Ti6ZnSb2 in P-62m, hexagonal | r²SCAN | C_abs/V of a small sphere in water (400–700 nm): 15 μm²/μm³ | C_abs/V of a small sphere in water (700–1350 nm): 4.7 μm²/μm³
Zr5S2 in C2/c, monoclinic | r²SCAN | C_abs/V of a small sphere in water (400–700 nm): 14 μm²/μm³ | C_abs/V of a small sphere in water (700–1350 nm): 4.4 μm²/μm³
Mg2TiIr2 in Cmmm, orthorhombic | r²SCAN | C_abs/V of a small sphere in water (400–700 nm): 14 μm²/μm³ | C_abs/V of a small sphere in water (700–1350 nm): 3.1 μm²/μm³
CaPdIn4 in Pmma, orthorhombic | r²SCAN | C_abs/V of a small sphere in water (400–700 nm): 11 μm²/μm³ | C_abs/V of a small sphere in water (700–1350 nm): 2.9 μm²/μm³
HfV2 in I4122 | r²SCAN | C_abs/V of a small sphere in water (400–700 nm): 11 μm²/μm³ | C_abs/V of a small sphere in water (700–1350 nm): 3.9 μm²/μm³
TaCoGa5 in P4/mmm | r²SCAN | C_abs/V of a small sphere in water (400–700 nm): 14 μm²/μm³ | C_abs/V of a small sphere in water (700–1350 nm): 5.6 μm²/μm³
Na2Pd3In in R-3m, rhombohedral | r²SCAN | C_abs/V of a small sphere in water (400–700 nm): 24 μm²/μm³ | C_abs/V of a small sphere in water (700–1350 nm): 6.2 μm²/μm³
Ta4NiP in I422, tetragonal | r²SCAN | C_abs/V of a small sphere in water (400–700 nm): 11 μm²/μm³ | C_abs/V of a small sphere in water (700–1350 nm): 4.2 μm²/μm³
In3Ga3Sn in P63/m, hexagonal | r²SCAN | C_abs/V of a small sphere in water (400–700 nm): 2.8 μm²/μm³ | C_abs/V of a small sphere in water (700–1350 nm): 0.80 μm²/μm³
ScCu2In in P63/mmc | r²SCAN | C_abs/V of a small sphere in water (400–700 nm): 12 μm²/μm³ | C_abs/V of a small sphere in water (700–1350 nm): 4.2 μm²/μm³
MgPd6As2 in C2/m, monoclinic | r²SCAN | C_abs/V of a small sphere in water (400–700 nm): 22 μm²/μm³ | C_abs/V of a small sphere in water (700–1350 nm): 4.9 μm²/μm³
ThRuSi3 in I4mm, tetragonal | r²SCAN | C_abs/V of a small sphere in water (400–700 nm): 11 μm²/μm³ | C_abs/V of a small sphere in water (700–1350 nm): 4.1 μm²/μm³
Ca2Zn17 in R-3m, rhombohedral | r²SCAN | C_abs/V of a small sphere in water (400–700 nm): 9.7 μm²/μm³ | C_abs/V of a small sphere in water (700–1350 nm): 3.7 μm²/μm³
La2Mg4PdCu in Amm2, orthorhombic | r²SCAN | C_abs/V of a small sphere in water (400–700 nm): 22 μm²/μm³ | C_abs/V of a small sphere in water (700–1350 nm): 4.7 μm²/μm³
La6Ir2Pt in P-31m | r²SCAN | C_abs/V of a small sphere in water (400–700 nm): 21 μm²/μm³ | C_abs/V of a small sphere in water (700–1350 nm): 6.1 μm²/μm³
LaSc4Cu5 in P4/mmm, tetragonal | r²SCAN | C_abs/V of a small sphere in water (400–700 nm): 25 μm²/μm³ | C_abs/V of a small sphere in water (700–1350 nm): 7.5 μm²/μm³
cubic Laves phase EuPd2 | r²SCAN | C_abs/V of a small sphere in water (400–700 nm): 17 μm²/μm³ | C_abs/V of a small sphere in water (700–1350 nm): 4.4 μm²/μm³
Mg3InSe4 in P-43m, cubic | r²SCAN+rVV10 | C_abs/V of a small sphere in water (400–700 nm): 4.6 μm²/μm³ | C_abs/V of a small sphere in water (700–1350 nm): 3.4 μm²/μm³
Mg3RhIn2 in Cmmm, orthorhombic | r²SCAN | C_abs/V of a small sphere in water (400–700 nm): 15 μm²/μm³ | C_abs/V of a small sphere in water (700–1350 nm): 2.6 μm²/μm³
Ca3Ag2Zn4 in C2/m, monoclinic | r²SCAN | C_abs/V of a small sphere in water (400–700 nm): 30 μm²/μm³ | C_abs/V of a small sphere in water (700–1350 nm): 4.5 μm²/μm³
GdCoC2 in Amm2, orthorhombic | r²SCAN | C_abs/V of a small sphere in water (400–700 nm): 13 μm²/μm³ | C_abs/V of a small sphere in water (700–1350 nm): 6.6 μm²/μm³
Y5ScZn6 in Cmmm, orthorhombic | r²SCAN | C_abs/V of a small sphere in water (400–700 nm): 16 μm²/μm³ | C_abs/V of a small sphere in water (700–1350 nm): 6.6 μm²/μm³
ZrTaMn4 in R3m, rhombohedral | r²SCAN | C_abs/V of a small sphere in water (400–700 nm): 12 μm²/μm³ | C_abs/V of a small sphere in water (700–1350 nm): 4.4 μm²/μm³
Co3Ni2 in P4/mmm | r²SCAN | C_abs/V of a small sphere in water (400–700 nm): 13 μm²/μm³ | C_abs/V of a small sphere in water (700–1350 nm): 3.8 μm²/μm³
NpNi2Si2 in I4/mmm, tetragonal | r²SCAN | C_abs/V of a small sphere in water (400–700 nm): 18 μm²/μm³ | C_abs/V of a small sphere in water (700–1350 nm): 8.1 μm²/μm³
NiPdPt2 in R-3m, rhombohedral | r²SCAN | C_abs/V of a small sphere in water (400–700 nm): 14 μm²/μm³ | C_abs/V of a small sphere in water (700–1350 nm): 2.6 μm²/μm³
TaFe2Pt in I-4m2 | r²SCAN | C_abs/V of a small sphere in water (400–700 nm): 9.3 μm²/μm³ | C_abs/V of a small sphere in water (700–1350 nm): 4.0 μm²/μm³
FeNiRuAl in F-43m, cubic | r²SCAN | C_abs/V of a small sphere in water (400–700 nm): 10 μm²/μm³ | C_abs/V of a small sphere in water (700–1350 nm): 5.2 μm²/μm³
YCr2Si2C in P4/mmm, tetragonal | r²SCAN | C_abs/V of a small sphere in water (400–700 nm): 13 μm²/μm³ | C_abs/V of a small sphere in water (700–1350 nm): 5.9 μm²/μm³
Sr2Pd4Zn5 in Fmmm, orthorhombic | r²SCAN | C_abs/V of a small sphere in water (400–700 nm): 27 μm²/μm³ | C_abs/V of a small sphere in water (700–1350 nm): 4.3 μm²/μm³
LaRu2Sn2 in I4/mmm | r²SCAN | C_abs/V of a small sphere in water (400–700 nm): 17 μm²/μm³ | C_abs/V of a small sphere in water (700–1350 nm): 6.6 μm²/μm³
La4Cu2In5 in P2/m, monoclinic | r²SCAN | C_abs/V of a small sphere in water (400–700 nm): 20 μm²/μm³ | C_abs/V of a small sphere in water (700–1350 nm): 5.5 μm²/μm³